{"formula": "orthorhombic CaZrO3", "sg": "Pnma", "xc": "r2SCAN meta-GGA", "cell volume (Z = 4) [Å³]": 258.0}
{"formula": "Ga4C3", "sg": "R-3m", "xc": "SOGGA", "volume of the conventional unit cell (hexagonal axes) [Å³]": 254.7, "number of atoms in the cell": 21, "volume per atom [Å³]": 12.13}
{"formula": "monoclinic BaSiS3", "sg": "C2/m", "xc": "SevenNet-0+D3(BJ) (machine-learned potential)", "volume of the conventional unit cell (Z = 4) [Å³]": 497.8}
{"formula": "rhombohedral MgHf2N2S2", "sg": "R-3m", "xc": "rev-vdW-DF2", "conventional cell volume (hexagonal axes, Z = 3) [Å³]": 317.5}
{"formula": "InB3N4", "sg": "P-43m", "xc": "DFT (PBE)", "unit cell volume (8 atoms) [Å³]": 65.31, "volume per atom [Å³]": 8.164}
{"formula": "cubic Lu4P3Bi", "sg": "Pm-3m", "xc": "DFT-LDA", "unit cell volume (8 atoms) [Å³]": 173.7}
{"formula": "Ni2GaP", "sg": "P21/c", "xc": "r2SCAN meta-GGA", "unit cell volume [Å³]": 198.4, "number of atoms in the cell": 16}
{"formula": "CeTh2H6", "sg": "I4/mmm", "xc": "r2SCAN+rVV10", "unit cell volume (18 atoms) [Å³]": 246.6, "volume per atom [Å³]": 13.70}
{"formula": "rock-salt zirconium carbide", "sg": "Fm-3m", "xc": "DFT (PBEsol)", "volume of the conventional unit cell [Å³]": 102.0, "number of atoms in the cell": 8, "volume per atom [Å³]": 12.74}
{"formula": "monoclinic SrAuAg", "sg": "C2/m", "xc": "SevenNet-l3i5 (machine-learned potential)", "conventional cell volume (12 atoms) [Å³]": 311.8, "volume per atom [Å³]": 25.98}
{"formula": "cubic perovskite rubidium zinc fluoride", "xc": "PET-OMAD-S (machine-learned potential)", "unit cell volume (Z = 1) [Å³]": 69.31}
{"formula": "orthorhombic Pd5Zn", "sg": "Cmmm", "xc": "DFT (PBEsol)", "conventional cell volume [Å³]": 171.6, "number of formula units Z": 2}
{"formula": "tetragonal plutonium ditelluride (PuTe2)", "sg": "P4/nmm", "xc": "DFT-LDA", "volume of the unit cell (Z = 2) [Å³]": 161.3}
{"formula": "C8H10O3", "sg": "P21", "xc": "r2SCAN+rVV10", "conventional cell volume (42 atoms) [Å³]": 357.0, "volume per atom [Å³]": 8.500}
{"formula": "rhombohedral In2Ga3P4Sb", "sg": "R3m", "xc": "r2SCAN meta-GGA", "unit-cell volume (hexagonal axes) [Å³]": 723.0, "number of formula units Z": 3, "volume per atom [Å³]": 24.10}
{"formula": "tetragonal Ag2HgGeS4", "sg": "I-42m", "xc": "DFT (PBEsol)", "cell volume V (Z = 2) [Å³]": 358.8}
{"formula": "Cs2LiPSe4", "sg": "Fddd", "xc": "r2SCAN meta-GGA", "cell volume (64 atoms) [Å³]": 2204}
{"formula": "tetragonal In2AlNAs2", "sg": "I-4m2", "xc": "r2SCAN meta-GGA", "unit-cell volume (Z = 2) [Å³]": 261.1}
{"formula": "hexagonal Au7Cu2", "sg": "P-62m", "xc": "r2SCAN meta-GGA", "volume of the conventional unit cell (Z = 1) [Å³]": 147.9, "volume per atom [Å³]": 16.43}
{"formula": "SrB2O3F2", "sg": "P31m", "xc": "r2SCAN meta-GGA", "cell volume V [Å³]": 78.64, "number of formula units Z": 1}
{"formula": "tetragonal LaTa2Si2C", "sg": "P4/mmm", "xc": "r2SCAN meta-GGA", "volume of the unit cell (6 atoms) [Å³]": 105.5, "volume per atom [Å³]": 17.59}
{"formula": "monoclinic ScZr3Zn6", "sg": "P2_1/m", "xc": "r2SCAN meta-GGA", "unit cell volume [Å³]": 349.0, "number of atoms in the cell": 20}
{"formula": "tetragonal Ag2CuSn", "sg": "P4/mmm", "xc": "HSE06 hybrid DFT", "conventional cell volume (Z = 1) [Å³]": 71.08}
{"formula": "CdI2-type hafnium diselenide", "xc": "DFT-LDA", "volume of the unit cell [Å³]": 69.04, "number of atoms in the cell": 3, "volume per atom [Å³]": 23.01}
{"formula": "B2 VRu", "xc": "MS1", "unit cell volume [Å³]": 26.64, "number of formula units Z": 1, "volume per atom [Å³]": 13.32}
{"formula": "monoclinic PdTa2S5", "sg": "C2/m", "xc": "DFT (PBE)", "unit cell volume [Å³]": 625.6, "number of atoms in the cell": 32, "volume per atom [Å³]": 19.55}
{"formula": "trigonal SnSi2", "sg": "P3m1", "xc": "DFT (PBE)", "unit cell volume [Å³]": 300.5, "number of formula units Z": 4}
{"formula": "hexagonal sodium (Na)", "sg": "P6_3/mmc", "xc": "RPBE", "conventional cell volume (2 atoms) [Å³]": 78.80, "volume per atom [Å³]": 39.40}
{"formula": "tetragonal BaPtZn3", "sg": "I4mm", "xc": "DFT (PBEsol)", "volume of the unit cell [Å³]": 206.1, "number of atoms in the cell": 10, "volume per atom [Å³]": 20.61}
{"formula": "monoclinic YGa3N4", "sg": "Cm", "xc": "r2SCAN meta-GGA", "unit-cell volume (Z = 2) [Å³]": 207.8, "volume per atom [Å³]": 12.99}
{"formula": "orthorhombic Sr2AgMg", "sg": "Amm2", "xc": "r2SCAN meta-GGA", "unit-cell volume (Z = 2) [Å³]": 284.2}
{"formula": "PbBiFeTiO6", "sg": "Imm2", "xc": "r2SCAN meta-GGA", "unit cell volume (20 atoms) [Å³]": 266.6}